Computed values

1. AgBaF6 in R-3m, No. 166: PBEsol lowest optical phonon at the zone centre (negative if imaginary) -42.00 cm⁻¹
2. GaTiO3 in R-3, No. 148: r2SCAN lowest optical phonon at the zone centre (negative if imaginary) -551.8 cm⁻¹
3. MnV2 in I4/mmm, No. 139, -1% (110) biaxial strain: HSE06 lowest optical phonon at the zone centre (negative if imaginary) 247.1 cm⁻¹
4. Zn6ZrHfY4 in C2/m, No. 12: SevenNet-l3i5 (machine-learned potential) lowest optical phonon at the zone centre (negative if imaginary) 63.90 cm⁻¹
5. Bi4Sb2S3 in P-3m1, No. 164: HSE06+D3 lowest optical phonon at the zone centre (negative if imaginary) -55.77 cm⁻¹
6. MgCa2Te2S in Immm, No. 71: r2SCAN lowest optical phonon at the zone centre (negative if imaginary) -162.4 cm⁻¹, mean electronic relative permittivity 5.762, long-wavelength refractive index (mean over directions) 2.400
7. rock-salt TiN in Fm-3m, +2% biaxial strain in the (111) plane: LDA lowest optical phonon at the zone centre (negative if imaginary) 518.7 cm⁻¹
8. MgZn2As2 in P-3m1: SevenNet-l3i5 (machine-learned potential) lowest optical phonon at the zone centre (negative if imaginary) 47.36 cm⁻¹
9. NaTe in C2/m, No. 12: PBEsol lowest optical phonon at the zone centre (negative if imaginary) -38.11 cm⁻¹
10. ZnCs2GeTe4 in I-42m, No. 121: PBEsol lowest optical phonon at the zone centre (negative if imaginary) 36.59 cm⁻¹
11. WMo3S8 in P-6m2: PET-OMAD-S+D3(BJ) (machine-learned potential) lowest optical phonon at the zone centre (negative if imaginary) 25.26 cm⁻¹
12. Pt2ZrSr in P4/mmm, No. 123: HSE06 lowest optical phonon at the zone centre (negative if imaginary) 69.61 cm⁻¹
13. AgLi2AsS4 in I-42m, No. 121, +4.5% (100) biaxial strain: PBEsol lowest optical phonon at the zone centre (negative if imaginary) 54.11 cm⁻¹, mean electronic relative permittivity 6.445, long-wavelength refractive index (mean over directions) 2.539
14. ZrHf2S2Se4 in C2/m, No. 12, -3% (001) biaxial strain: rVV10 lowest optical phonon at the zone centre (negative if imaginary) -34.02 cm⁻¹
15. Mo2NbTa3C6 in P3m1, No. 156: PET-OMAD-S (machine-learned potential) lowest optical phonon at the zone centre (negative if imaginary) 69.43 cm⁻¹
16. CaAuMgSi2 in I-4m2: PET-MAD-S 1.6 (machine-learned potential) lowest optical phonon at the zone centre (negative if imaginary) 93.06 cm⁻¹